We ran r²SCAN on defect chalcopyrite HgAl2S4 and found that its total spin moment is 0.00 μB per formula unit.
When GdPd2Si3 [P6/mmm] is calculated with PBEsol+SOC (remark: another spin order may be lower), the total spin moment is 6.78 μB per formula unit.
When MgSi2O5 [Ima2] is calculated with HSEsol, the total spin moment is 0.00 μB per formula unit.
We ran r²SCAN on CsSc2ThTe2 [P-3m1] and found that its total spin moment is 0.00 μB per formula unit.
When rutile-type ZrO2 [P42/mnm] is calculated with r²SCAN, the total spin moment is 0.00 μB per formula unit.
When LiCa2Si2 [P4/mbm] is calculated with r²SCAN, the total spin moment is 0.00 μB per formula unit.
We ran r²SCAN on Ti2Mn2CoRhSi2 [P-4m2] and found that its total spin moment is 0.00 μB per formula unit.
We ran LDA on RhFe3 [Pmmn] and found that its total spin moment is 0.00 μB per formula unit.